Simulation summary

We ran SCAN on spinel CdCr2Se4 (space group Fd-3m) and found that its unit cell volume (56 atoms) is 1253 Å³.
We ran PET-MAD-S 1.6 (machine-learned potential) on tetragonal BaPb2BN3 (space group P4/mmm) and found that its unit cell volume (7 atoms) is 132.2 Å³.
We ran r²SCAN on orthorhombic CrTi3C4 (space group Cmmm) and found that its conventional cell volume (Z = 2) is 156.3 Å³ and its volume per atom is 9.770 Å³.
We ran PET-OMAD-S (machine-learned potential) on Ta2NbC3 (space group P-3m1) and found that its unit cell volume is 65.84 Å³ and its number of atoms in the cell is 6.